Ba3Mg3SbAs2H3 in R3
functional: PET-OMAD-S (machine-learned potential)
unit-cell volume (hexagonal axes): 819.4 Å³
number of atoms in the cell: 36

KTl8YTe6 in I4/m
functional: r2SCAN+rVV10
unit-cell volume: 1048 Å³
number of atoms in the cell: 32
volume per atom: 32.74 Å³